DFT results

| formula | symmetry | system | functional | result | measured |
|---|---|---|---|---|---|
| EuPO₂N | Cmc2₁, #36 | - | r2SCAN+rVV10 | density 5.66 g cm⁻³; energy relative to competing phases 36 meV/atom; cohesive energy of the solid 5.68 eV atom⁻¹ | - |
| elpasolite K2LiScF6 | Fm-3m | - | r2SCAN | density 3.03 g cm⁻³; energy relative to competing phases -19 meV/atom; cohesive energy of the solid 4.87 eV atom⁻¹ | - |
| CuSr₂F₆ | P2₁, #4 | - | PBEsol | density 4.34 g cm⁻³ | CuSr2F6 (P-4b2): density = 4.36 g/cm³ (X-ray density, X-ray powder diffraction) |
| Hg₂CdS₃ | I4̄m2, #119 | - | PBEsol | density 6.675 g cm⁻³; ⟨d_NN⟩ 2.538 Å; unit-cell parameter a 4.156 Å; unit-cell parameter c 17.57 Å; mean bond length between the Hg site and its 4 nearest neighbours 2.549 Å | - |
| Y2Te2S | R-3m | - | r2SCAN+rVV10 | density 5.08 g cm⁻³; energy relative to competing phases 143 meV/atom; cohesive energy of the solid 5.14 eV atom⁻¹ | - |
| Nb₂O₅ | P2/m, #10 | - | r2SCAN | density 5.15 g cm⁻³; energy relative to competing phases 32 meV/atom; cohesive energy of the solid 6.72 eV atom⁻¹ | Nb2O5 (phase not stated): density = 4.5 g/cm³, cohesive energy = 6.85 eV per atom (atomization enthalpy at 298 K, from measured heats, thermochemical cycle) |
| LiBO₂ | Cmc2₁, #36 | - | r2SCAN | density 2.17 g cm⁻³ | LiBO2 (phase not stated): density = 2.18 g/cm³ (298 K, monoclinic) |
| Hf₅Ca₂O₁₂ | P1, #1 | no spin | PBE | density 7.98 g cm⁻³; cohesive energy of the solid 7.24 eV atom⁻¹ | - |
| CuKF₅ | P1̄, #2 | - | r2SCAN | density 3.41 g cm⁻³; energy relative to competing phases 20 meV/atom; cohesive energy of the solid 3.19 eV atom⁻¹ | - |
| MnI₂ | I4̄2d, #122 | - | r2SCAN+rVV10 | density 4.48 g cm⁻³; cohesive energy of the solid 2.89 eV atom⁻¹ | MnI2 (CdI2 type, P-3m1): cohesive energy = 175 kcal/mol; MnI2 (P-3m1): density = 5.01 g/cm³ |
| MnBr₂ | P3̄m1, #164 | - | r2SCAN+U+rVV10 | density 4.42 g cm⁻³; energy relative to competing phases -332 meV/atom | density = 4.39 g/cm³ (hexagonal) |
| AlPtO₂ | R3̄m, #166 | - | HSE06 | density 10.24 g cm⁻³ | - |
| Bi2PdO4 | P4/ncc | - | r2SCAN+rVV10 | density 9.01 g cm⁻³; energy relative to competing phases -11 meV/atom; cohesive energy of the solid 4.14 eV atom⁻¹ | density = 8.93 g/cm³ (tetragonal, Bi2CuO4 type, X-ray density, X-ray diffraction) |
| beta-Mg₃As₂ | P3̄m1, #164 | - | r2SCAN+rVV10 | density 3.52 g cm⁻³; energy relative to competing phases 20 meV/atom; cohesive energy of the solid 3.07 eV atom⁻¹ | Mg3As2 (Mn2O3 type, Ia-3): density = 3.148 g/cm³ |
| La2MgTe4 | Fd-3m | - | r2SCAN | density 4.92 g cm⁻³; energy relative to competing phases 79 meV/atom; cohesive energy of the solid 4.23 eV atom⁻¹ | - |
| Zr₃N₃TeF | Cmcm, #63 | - | r2SCAN+rVV10 | density 6.00 g cm⁻³; energy relative to competing phases 53 meV/atom; cohesive energy of the solid 6.56 eV atom⁻¹ | - |